First-principles data

At the DFT (r2SCAN) level, VNiRhZn [P4mm] shows a magnetisation of 0.46 T and a spin polarisation at Fermi level of 46 %.

At the DFT (r2SCAN) level, Ba<sub>5</sub>Y<sub>2</sub>Al<sub>2</sub>ZrO<sub>13</sub> [P6<sub>3</sub>/mmc] shows an electron density of states mass of 0.99 m_e, an effective density of conduction states at 300 K of 2.5e+19 per cm³, a distance to the next conduction band of 0.00 eV, a hole mass of 3.1 m_e, a hole density of states mass of 3.5 m_e and an effective density of valence states at 300 K of 1.7e+20 per cm³.

At the r2SCAN+rVV10 level, Ti2PdFeZn2In2 [P-4m2] (remark: doubtful) shows a formation energy of -0.26 eV per atom.

According to PET-OMat-S (machine-learned potential), ZrPd<sub>2</sub>Au [I4/mmm] has a lowest optical phonon at the zone centre (negative if imaginary) of 114.2 cm⁻¹.

According to DFT (r2SCAN), Re<sub>9</sub>Ir [Amm2] has a density of 21.23 g/cm³, a cohesive energy of 7.58 eV/atom and a states at Fermi level of 0.728 per eV per atom.

At the r2SCAN shifted to the HSE06 gap level, CsIn<sub>3</sub>O<sub>5</sub> [Pnma] shows an onset of direct absorption at 1 per μm of 3.34 eV, a calculated onset above band gap of 0.28 eV, an onset of direct absorption at 10 per μm of 4.18 eV, a direct absorption at 589 nm of 0.00 per μm and an efficiency of an ideal solar cell 0.5 μm thick by direct absorption of 2.2 %.

According to r2SCAN+U, AlCrWO<sub>6</sub> [P-31c] has a bulk modulus of 212 GPa.

According to r2SCAN+rVV10, 3R-InSe has a highest mode slope of 4.7 cm-1/GPa, a highest mode Gruneisen parameter of 0.52, a least Gruneisen parameter of modes from 50 cm-1 of 0.32 and a bulk modulus of 25 GPa. In experiments on it, the bulk modulus is 24 GPa (γ, single crystal, single-crystal XRD).